First-principles data

TiTa5Ru6 (Immm) by r²SCAN -> N(E_F) with SOC 0.76 per eV per atom, cohesive energy with SOC 7.04 eV per atom
scandium iridium chloride (Sc4IrCl4) (C2/c, monoclinic) by r²SCAN -> N(E_F) with SOC 0.41 per eV per atom, cohesive energy with SOC 4.82 eV per atom
La5SbS4 (I4/mmm, tetragonal) by r2SCAN+rVV10 -> N(E_F) with SOC 0.47 per eV per atom
palladium silver telluride (Pd4AgTe) (P21/m, monoclinic) by r²SCAN -> N(E_F) with SOC 0.46 per eV per atom
PtTa2Se4S2 (C2/m, monoclinic) by r2SCAN+rVV10 -> N(E_F) with SOC 0.13 per eV per atom
Hf-Fe-Ir compound Hf5Fe4Ir (P4/mmm, tetragonal) by r²SCAN -> N(E_F) with SOC 0.35 per eV per atom, cohesive energy with SOC 5.82 eV per atom
Nb-W compound Nb4W3 (R-3m, rhombohedral) by r²SCAN -> N(E_F) with SOC 0.81 per eV per atom, cohesive energy with SOC 6.92 eV per atom
Sr-Pt-Cu compound Sr2PtCu (R3m, rhombohedral) by r2SCAN+rVV10 -> N(E_F) with SOC 0.73 per eV per atom
WTa3Se2S6 (Imm2, orthorhombic) by r2SCAN+rVV10 -> N(E_F) with SOC 0.28 per eV per atom
Ti5Bi2 (C2/m) by r²SCAN -> N(E_F) with SOC 0.85 per eV per atom
Ni-Au-Zn compound NiAuZn3 (P21/m, monoclinic) by r²SCAN -> N(E_F) with SOC 0.29 per eV per atom
Ni-Au-Al compound Ni4AuAl5 (P4/mmm, tetragonal) by r²SCAN -> N(E_F) with SOC 0.34 per eV per atom
ZrWAl6 (P4/mmm) by r²SCAN -> N(E_F) with SOC 0.30 per eV per atom, cohesive energy with SOC 4.67 eV per atom
W-Mo-Cr compound W5Mo6Cr (Immm, orthorhombic) by r²SCAN -> N(E_F) with SOC 0.48 per eV per atom
La-Co-Pt compound La4CoPt (C2/c, monoclinic) by r²SCAN -> N(E_F) with SOC 0.89 per eV per atom, cohesive energy with SOC 4.62 eV per atom
tin tantalum telluride (SnTaTe2) (P63/mmc, hexagonal) by r2SCAN+rVV10 -> N(E_F) with SOC 0.39 per eV per atom